Computed values

| Formula | Space group | System | Theory | S (900 K, doping 1e+18 cm⁻³) [μV K⁻¹] | S (900 K, doping 1e+19 cm⁻³) [μV K⁻¹] | S (900 K, doping 1e+20 cm⁻³) [μV K⁻¹] | S (900 K, doping 1e+21 cm⁻³) [μV K⁻¹] |
|---|---|---|---|---|---|---|---|
| Mg₆GeO₈ | No. 225 | holes | r2SCAN with spin–orbit coupling | 895 | 697 | 499 | 301 |